Computed values

Formula & Symmetry & Theory & Result \\
\hline
Li₂La₂Si₂Ge & Cmc2₁ & PET-OMat-S (machine-learned potential) & volume of the conventional unit cell 596.1 Å³; number of atoms in the cell 28 \\
VGa & Cmcm & vdW-DF3-opt2 & volume of the conventional unit cell (Z = 4) 111.2 Å³; volume per atom 13.90 Å³ \\
GdScCu₄ & P2₁/m & SevenNet-l3i5 (machine-learned potential) & volume of the conventional unit cell (Z = 4) 406.6 Å³ \\
Cs₄Cu₃Ag & Pmm2 & r²SCAN & volume of the conventional unit cell 318.4 Å³; number of formula units Z 1; volume per atom 39.80 Å³ \\
Cs₂LiNbS₄ & C2 & r²SCAN & volume of the conventional unit cell (16 atoms) 523.4 Å³; volume per atom 32.71 Å³ \\
MnAlB & Cmmm & HSE06 & volume of the conventional unit cell (12 atoms) 129.0 Å³; volume per atom 10.75 Å³ \\
TbTa₂Os₂ & I4/mmm & r²SCAN & volume of the conventional unit cell 203.3 Å³; number of formula units Z 2; volume per atom 20.33 Å³ \\
PbMgSnS₃ & P3m1 & r²SCAN & volume of the conventional unit cell (6 atoms) 137.8 Å³; volume per atom 22.97 Å³ \\